## intermetallic PtCuBe2 (space group Fm-3m, #225), spin-orbit: if heavy
the Boltzmann equation for a metal (r²SCAN, scaled by Ziman's formula, with PBEsol's spin-orbit correction) results
phonon-limited resistivity at 77 K by Ziman's formula in r2SCAN, with any correction for spin-orbit coupling: 1.39 μΩ cm

## intermetallic Pt3Ag4 (space group R-3m, #166), spin-orbit: if heavy
the Boltzmann equation for a metal (r²SCAN, scaled by Ziman's formula, with PBEsol's spin-orbit correction) results
phonon-limited resistivity at 77 K by Ziman's formula in r2SCAN, with any correction for spin-orbit coupling: 1.04 μΩ cm

## intermetallic Zr6NiBi2 (space group P-62m, #189)
the Boltzmann equation for a metal (r²SCAN, scaled by Ziman's formula, with PBEsol's spin-orbit correction) results
phonon-limited resistivity at 77 K by Ziman's formula in r2SCAN, with any correction for spin-orbit coupling: 10.64 μΩ cm

## lead selenide Pb5Se6 (space group C2/m, #12)
the Boltzmann equation for a metal (r²SCAN, scaled by Ziman's formula, with PBEsol's spin-orbit correction) results
phonon-limited resistivity at 77 K by Ziman's formula in r2SCAN, with any correction for spin-orbit coupling: 48.91 μΩ cm